Calculated properties

## silver(I) orthoborate [#167], substitutional N on the O site
r²SCAN with HSE06 band edges results
number of unpaired electrons per defect of charge +1: 0.00
number of unpaired electrons per defect of charge 0: 1
number of unpaired electrons per defect of charge -1: 0.00

## lead tetraborate [#31], vacancy on the Pb sublattice
r²SCAN with HSE06 band edges results
number of unpaired electrons per defect of charge -1: 1
number of unpaired electrons per defect of charge -2: 0.00

## trisodium trithioarsenite [#198], vacancy on the S sublattice
r²SCAN with HSE06 band edges results
number of unpaired electrons per defect of charge +2: 0.00
number of unpaired electrons per defect of charge +1: 1
number of unpaired electrons per defect of charge 0: 0.00

## pyrite-type CdS2, substitutional Br on the S site
r²SCAN with HSE06 band edges results
number of unpaired electrons per defect of charge +1: 0.00
number of unpaired electrons per defect of charge 0: 1
number of unpaired electrons per defect of charge -1: 0.00

## Be2PN3 [#36], vacancy on the N sublattice, Wyckoff position 8b at (0.16, 0.17, 0.38)
r²SCAN with HSE06 band edges results
remark: further charges may be stable
number of unpaired electrons per defect of charge +3: 0.00
number of unpaired electrons per defect of charge +2: 1
number of unpaired electrons per defect of charge +1: 0.00
number of unpaired electrons per defect of charge -1: 0.00
number of unpaired electrons per defect of charge -3: 0.00

## CuAlTeSe [#9], vacancy on the Se sublattice
r²SCAN with HSE06 band edges results
number of unpaired electrons per defect of charge +2: 0.00
number of unpaired electrons per defect of charge 0: 0.00
number of unpaired electrons per defect of charge -1: 1
number of unpaired electrons per defect of charge -2: 0.00

## Y2ZnO4 [#12], O self-interstitial
r²SCAN with HSE06 band edges results
number of unpaired electrons per defect of charge +2: 0.00
number of unpaired electrons per defect of charge 0: 0.00
number of unpaired electrons per defect of charge -1: 1
number of unpaired electrons per defect of charge -2: 0.00

## Cu2TiTe3 [#12], substitutional Nb on the Ti site
r²SCAN with HSE06 band edges results
remark: further charges may be stable
number of unpaired electrons per defect of charge +1: 0.00
number of unpaired electrons per defect of charge 0: 1

## Cu2AlBSe4 [#82], substitutional vanadium on the Cu site, Wyckoff site 2a, x = 0, y = 0, z = 0
r²SCAN with HSE06 band edges results
number of unpaired electrons per defect of charge +2: 2
number of unpaired electrons per defect of charge +1: 3
number of unpaired electrons per defect of charge 0: 4
number of unpaired electrons per defect of charge -1: 3
number of unpaired electrons per defect of charge -2: 4

## Al4GeO8 [#12], vacancy on the Ge sublattice
r²SCAN with HSE06 band edges results
remark: further charges may be stable
number of unpaired electrons per defect of charge +2: 0.00
number of unpaired electrons per defect of charge +1: 1
number of unpaired electrons per defect of charge -1: 3
number of unpaired electrons per defect of charge -2: 2
number of unpaired electrons per defect of charge -3: 1
number of unpaired electrons per defect of charge -4: 0.00

## SrMg3SiN4 [#88], substitutional Li on the Mg site, 16f (0.02, 0.41, 0.56)
r²SCAN with HSE06 band edges results
remark: further charges may be stable
number of unpaired electrons per defect of charge 0: 1
number of unpaired electrons per defect of charge -1: 0.00

## zinkosite (anhydrous zinc sulfate), substitutional C on the O site, Wyckoff position 8d at (0.12, 0.07, 0.33)
r²SCAN with HSE06 band edges results
remark: further charges may be stable; By its imaginary polar vibration the perfect crystal would distort at 0 K, and these numbers are for the undistorted form
number of unpaired electrons per defect of charge +2: 0.00
number of unpaired electrons per defect of charge +1: 1
number of unpaired electrons per defect of charge 0: 0.00
number of unpaired electrons per defect of charge -2: 0.00

## BaZn2Si2O7 [#63], substitutional Al on the Zn site
r²SCAN with HSE06 band edges results
remark: further charges may be stable
number of unpaired electrons per defect of charge +1: 0.00
number of unpaired electrons per defect of charge 0: 1

## CoSbS3 [Pnma], Co vacancy
r²SCAN with HSE06 band edges results
remark: further charges may be stable
number of unpaired electrons per defect of charge +2: 1
number of unpaired electrons per defect of charge 0: 1
number of unpaired electrons per defect of charge -3: 0.00

## chalcopyrite BeGeN2, Ge on the N site
r²SCAN with HSE06 band edges results
number of unpaired electrons per defect of charge +3: 0.00
number of unpaired electrons per defect of charge +2: 1
number of unpaired electrons per defect of charge +1: 0.00
number of unpaired electrons per defect of charge 0: 1
number of unpaired electrons per defect of charge -1: 0.00

## Hf3SiO8 [I-42m], F on O's site, site 8i at 0.19 0.19 0.16
r²SCAN with HSE06 band edges results
remark: further charges may be stable
number of unpaired electrons per defect of charge +1: 0.00
number of unpaired electrons per defect of charge 0: 1

## Ca5Ga2As6 [#55], substitutional Si on the As site, Wyckoff position 4h (0.02, 0.41, 0.5)
r²SCAN with HSE06 band edges results
remark: further charges may be stable
number of unpaired electrons per defect of charge 0: 1
number of unpaired electrons per defect of charge -1: 0.00

## SnGe7Te8 [#160], substitutional As on the Ge site, Wyckoff position 9b at (0.17, 0.83, 0.33)
r²SCAN+rVV10 with HSE06 band edges results
number of unpaired electrons per defect of charge +1: 0.00
number of unpaired electrons per defect of charge 0: 1

## Sr2CrN3 [#2], vacancy on the N sublattice, site multiplicity 2, Wyckoff letter i, coordinates 0.4, 0.84, 0.91
r²SCAN with HSE06 band edges results
number of unpaired electrons per defect of charge +1: 0.00
number of unpaired electrons per defect of charge 0: 1

## ZnCN2 [I-42d], Mg on Zn's site
r²SCAN with HSE06 band edges results
remark: further charges may be stable
number of unpaired electrons per defect of charge +1: 1
number of unpaired electrons per defect of charge 0: 0.00

## P2N6H10S [#14], vacancy on the N sublattice, site multiplicity 4, Wyckoff letter e, coordinates 0.17 0.62 0.68
r²SCAN+rVV10 with HSE06 band edges results
remark: further charges may be stable
number of unpaired electrons per defect of charge +1: 0.00
number of unpaired electrons per defect of charge 0: 1
number of unpaired electrons per defect of charge -1: 0.00

## Y3CuO6 [P-1], N on O's site, site 2i at 0.15 0.29 0.39
r²SCAN with HSE06 band edges results
number of unpaired electrons per defect of charge +3: 0.00
number of unpaired electrons per defect of charge +2: 1
number of unpaired electrons per defect of charge +1: 0.00
number of unpaired electrons per defect of charge 0: 1
number of unpaired electrons per defect of charge -1: 0.00

## cadmium carbodiimide [#166], N self-interstitial
r²SCAN with HSE06 band edges results
number of unpaired electrons per defect of charge +1: 0.00
number of unpaired electrons per defect of charge 0: 1
number of unpaired electrons per defect of charge -1: 0.00
number of unpaired electrons per defect of charge -2: 1
number of unpaired electrons per defect of charge -3: 0.00

## NaRhZrO4 [Imma], interstitial Zr
r²SCAN with HSE06 band edges results
remark: further charges may be stable
number of unpaired electrons per defect of charge +4: 0.00
number of unpaired electrons per defect of charge +3: 1
number of unpaired electrons per defect of charge +2: 0.00

## ZnAl2GeN4 [#121], Al on the Ge site
r²SCAN with HSE06 band edges results
number of unpaired electrons per defect of charge 0: 1
number of unpaired electrons per defect of charge -1: 0.00

## AgCd2GaS4 [Pmn21], Mn on Ga's site
r²SCAN with HSE06 band edges results
number of unpaired electrons per defect of charge +2: 2
number of unpaired electrons per defect of charge +1: 3
number of unpaired electrons per defect of charge 0: 4
number of unpaired electrons per defect of charge -1: 5

## indium(II) oxide [#139], substitutional C on the O site
r²SCAN with HSE06 band edges results
number of unpaired electrons per defect of charge +3: 1
number of unpaired electrons per defect of charge +2: 0.00

## AgMg2InS4 [#121], substitutional Sn on the In site
r²SCAN with HSE06 band edges results
remark: further charges may be stable
number of unpaired electrons per defect of charge +1: 0.00
number of unpaired electrons per defect of charge 0: 1

## Ba2YAlSe5 [#2], Y on the Al site
r²SCAN+rVV10 with HSE06 band edges results
number of unpaired electrons per defect of charge +1: 1
number of unpaired electrons per defect of charge 0: 0.00

## Sc3In3ZrSe8 [#166], In on the Sc site
r²SCAN+rVV10 with HSE06 band edges results
number of unpaired electrons per defect of charge 0: 0.00
number of unpaired electrons per defect of charge -1: 1

## Cu2SiSeS2 [Imm2], P on Si's site
r²SCAN with HSE06 band edges results
number of unpaired electrons per defect of charge +1: 0.00
number of unpaired electrons per defect of charge 0: 1
number of unpaired electrons per defect of charge -1: 0.00

## C22H34Cu2I2O4S4 [#12], vacancy on the H sublattice, crystallographic position 8j, x/a = 0.19, y/b = 0.2, z/c = 0.02
r²SCAN+rVV10 with HSE06 band edges results
number of unpaired electrons per defect of charge 0: 1
number of unpaired electrons per defect of charge -1: 0.00